Simulation summary

AgCu2SbS4 (I-42m) was studied in DFT (r2SCAN), where its E_form equals -0.28 eV/atom. Electrons as charge carriers in cubic HPd3Tl (Pm-3m, cubic) was studied in r2SCAN+SOC (remark: The undoped crystal's own electrons and holes change the coefficient by 10 μV/K or more up to 10²¹ per cm³ at 300 K, up to 10²¹ at 600 K and up to 10²¹ at 900 K, and the second set's often at heavier doping and lower temperature too. Those values, of which some even have their sign reversed, hang on the overlap, and on giving electrons and holes the same relaxation time. r2SCAN can close a real gap. HSE06 gives these bands no gap), where its thermoelectric power (TEP) at 900 K with doping of 1e+18 per cubic centimetre equals 23 uV/K, its thermoelectric power (TEP) at 900 K with doping of 1e+19 per cubic centimetre equals 23 uV/K, its thermoelectric power (TEP) at 900 K with doping of 1e+20 per cubic centimetre equals 22 uV/K and its thermoelectric power (TEP) at 900 K with doping of 1e+21 per cubic centimetre equals 14 uV/K. C20H24BrNO3 (P1) was studied in r2SCAN+rVV10, where its E_above_hull equals 188 meV/atom, its cohesive energy E_c equals 4.77 eV/atom and its density equals 1.50 g/cm3. CuTa2O6 (Imm2) was studied in r2SCAN+U, where its ⟨μ_spin(Cu)⟩ including induced moments equals 1 Bohr magnetons. Within DFT (r2SCAN), cubic Be13U (Fm-3c, cubic) (remark: metallic, and in good metals electrons carry most of the heat) is found to have a B/G ratio of 0.85, a longitudinal sound velocity of 8.18 km s⁻¹, a shear wave velocity of 5.54 km s⁻¹, an average acoustic velocity of 6.05 km s⁻¹, a Θ_D of 849 K and a glass limit of κ_lat of 2.4 W/(m K). The (010) surface plane of orthorhombic BiO2 (Pnna, orthorhombic) (terminated by a half-occupied layer of Bi over O) was studied in DFT (r2SCAN), where its azimuthally averaged tensile surface stress equals -0.9 N/m. LaPtGa (Pnma) was studied in DFT (r2SCAN), where its bare plasma frequency ω_pl equals 2.98 eV, its square root of the mean-square Fermi velocity equals 3.79 ×10⁵ m/s, its ρλ equals 23.4 ×10⁻¹⁶ Ω m², its smallest principal plasma frequency equals 2.69 eV, its highest plasma frequency ω_p in any direction equals 3.23 eV and its ρλ product along the best axis equals 20.3 ×10⁻¹⁶ Ω m². monoclinic LiNb3O8 (Cm, monoclinic) was studied in DFT (r2SCAN), where its elastic stiffness constant C46 equals 0.9 GPa. A Br dopant on a S site (Br_S) in monoclinic Ag3F2S (C2/m, monoclinic) (1-in-5 replacement) was studied in hybrid DFT (HSE06), where its energy of substitution equals -0.76 eV. The (101) surface plane of inverse spinel CuGa2O4 (Imma, orthorhombic) (terminated by a half-occupied layer of Cu over Ga) was studied in DFT (r2SCAN), where its specific surface energy equals 1.58 J/m^2. Within DFT (r2SCAN), tetragonal AsCaPt3 (I4mm, tetragonal) is found to have a width of the energy range where the principal components of Re ε differ in sign of 0.00 eV and a mean imaginary dielectric constant ε₂ due to interband transitions at wavelengths of 800 to 2500 nm of 35. Within r2SCAN shifted to the HSE06 gap, triclinic CoPaS4U (P-1, triclinic) is found to have a theoretical optical absorption onset relative to E_g of 0.00 eV, a direct absorption onset at α = 10 μm⁻¹ of 0.52 eV, an absorption coefficient at 589 nm from direct transitions of 29 per μm and an ideal solar cell efficiency η (thickness L = 0.5 μm, direct absorption) of 9.8 %. Within DFT (r2SCAN), Zr2Fe2Al (Cmmm) is found to have a logarithmic derivative of the magnetic moment with respect to volume of 1.26 and a bulk modulus under hydrostatic loading of 117 GPa. Within hybrid DFT (HSE06), monoclinic CsH2O8P2Sc (P21/c, monoclinic) (ε_[100] = +3%, uniaxial) is found to have a theoretical minimum direct energy gap of 6.996 eV and a hole conductivity effective mass (directional harmonic mean) of 4.159 m0. Within r2SCAN+rVV10, LiBH4·H2O (P21/c) is found to have an elastic stiffness constant C11 of 23.7 GPa, an elastic stiffness constant C12 of 12.1 GPa, an elastic stiffness constant C13 of 13.0 GPa, an elastic stiffness constant C22 of 21.5 GPa, an elastic stiffness constant C23 of 8.5 GPa and an elastic stiffness constant C33 of 18.4 GPa. Within DFT (r2SCAN), Pt2InSn (P-6m2) is found to have an E_form of -0.62 eV/atom. monoclinic Nb2O8Te (C2/m, monoclinic) was studied in r2SCAN shifted to the HSE06 gap, where its static index of refraction (electronic only) equals 1.99, its electronic contribution to the dielectric constant equals 3.95, its optical constant n at 589 nm equals 2.04, its double refraction at long wavelengths equals 0.135, its birefringence Δn at 589 nm equals 0.149 and its V_d equals 29. tetragonal AlFe2O4 (P4122, tetragonal) was studied in r2SCAN+U, where its elastic stiffness constant C11 equals 319 GPa, its elastic stiffness constant C12 equals 105 GPa, its elastic stiffness constant C13 equals 162 GPa, its elastic stiffness constant C33 equals 223 GPa, its elastic stiffness constant C44 equals 108 GPa and its elastic stiffness constant C66 equals 50.0 GPa. Within r2SCAN+rVV10, tetragonal Br2Cs2F4Pt (I4/mmm, tetragonal) is found to have a volume per atom of 23.2 A^3/atom. C18H6Mg3O12 (R-3) was studied in r2SCAN+rVV10, where its bulk modulus K equals 76 GPa. Measurements on Rb2S2 (phase not stated) find a density of 2.79 g/cm³. Within r2SCAN+rVV10, orthorhombic Rb2S2 (Immm, orthorhombic) is found to have an E_above_hull of 15 meV/atom, a cohesive energy E_c of 3.04 eV/atom and a density of 2.68 g/cm3. Within HSE06+SOC, electrons in CsSi(P2O7)F (P21) is found to have a thermoelectric power (TEP) at 900 K with doping of 1e+18 per cubic centimetre of -554 uV/K, a thermoelectric power (TEP) at 900 K with doping of 1e+19 per cubic centimetre of -356 uV/K and a thermoelectric power (TEP) at 900 K with doping of 1e+20 per cubic centimetre of -171 uV/K. rhombohedral CaSe2Zn (R-3m, rhombohedral) was studied in DFT (r2SCAN), where its average electron effective mass equals 0.35 m0. monoclinic BaO9Te4 (C2/c, monoclinic) was studied in Boltzmann equation in r2SCAN, where its ratio of coherence conductivity κ_c to total lattice thermal conductivity κ_L at 300 K (BTE with the r2SCAN functional) equals 43.47 % and its average frequency-normalised phonon linewidth at 300 K (Boltzmann transport, r2SCAN) equals 3.92 %. Within DFT (r2SCAN), La4FeSi (P-1) is found to have a ⟨V_Bader⟩(La) of 29.8 Å3, a ⟨V_Bader⟩(Fe) of 24.1 Å3 and a ⟨V_Bader⟩(Si) of 33.7 Å3. tetragonal Gd5In3O (I4/mcm, tetragonal) was studied in DFT (r2SCAN), where its volume per atom equals 27.0 A^3/atom. trigonal Bi2S6Sr5Te2 (P-3m1, trigonal) (at a temperature of 300 K) was studied in r2SCAN+rVV10, where its median phonon MFP for thermal transport equals 21 nm, its median v_g (heat carriers) equals 1.7 km s⁻¹ and its thermal-conductivity-weighted median phonon lifetime equals 13 ps. Within DFT (r2SCAN), Ba2Zn6Ge3 (P-62m) is found to have a V_zz at the Ba nucleus of 0.06 ×10²¹ V/m², an EFG asymmetry (Ba) of 0.00, a Ba quadrupolar coupling magnitude of 0.339 MHz, a frequency of the uppermost Ba NQR line of 0.169 MHz, a V_zz at the Ge nucleus of -5.08 ×10²¹ V/m² and an EFG asymmetry (Ge) of 0.45. Within DFT (r2SCAN), monoclinic Ag4In3Sn2 (C2/m, monoclinic) is found to have a density of states at the Fermi energy including spin-orbit interaction of 0.36 per eV per atom. Within r2SCAN+rVV10, Ba5Cd2Sb4O2 (C2/m) (remark: has imaginary modes; may be too low, without LO-TO splitting) is found to have a highest phonon frequency ω_max of 331 cm⁻¹. Zr2WAl3 (R-3m) was studied in DFT (r2SCAN), where its bare plasma frequency ω_pl equals 3.62 eV, its square root of the mean-square Fermi velocity equals 3.68 ×10⁵ m/s, its ρλ equals 15.2 ×10⁻¹⁶ Ω m², its smallest principal plasma frequency equals 2.81 eV, its highest plasma frequency ω_p in any direction equals 4.85 eV and its ρλ product along the best axis equals 9.61 ×10⁻¹⁶ Ω m². Within r2SCAN+rVV10, trigonal Au2BaBi2Sr (P-3m1, trigonal) is found to have a bismuth 6p occupation number per atom of 4.4 and a mean energy of the filled bismuth 6p states measured from the Fermi level of -2.67 eV.